DFT results

r2SCAN meta-GGA gives orthorhombic CuSc3Zn (No. 63) a number of electrons outside the atoms per formula unit of 0.21. r2SCAN meta-GGA gives Sc8AgGa2 (C2/m) a number of electrons outside the atoms per formula unit of 0.32. r2SCAN meta-GGA gives monoclinic CLa6Rh2 (No. 14) a number of electrons outside the atoms per formula unit of 0.16. r2SCAN+rVV10 predicts that orthorhombic BiLa7S5 (No. 63) has a number of electrons outside the atoms per formula unit of 0.02. r2SCAN+rVV10 predicts that orthorhombic Cm4O3Br4 (No. 25) has a number of electrons outside the atoms per formula unit of 0.11. r2SCAN meta-GGA gives hexagonal Au3Sc5 (No. 193) a number of electrons outside the atoms per formula unit of 0.05.